DFT results

| crystal | space group | theory | remark | harmonic average of the effective mass of holes over crystal directions [m_e] |
|---|---|---|---|---|
| BaSiCl4F2 | I4/mmm | r²SCAN | doubtful | 2.794 |
| ZnSnF6 | Fm-3m | PBEsol+D3(BJ)-ATM | doubtful | 1.177 |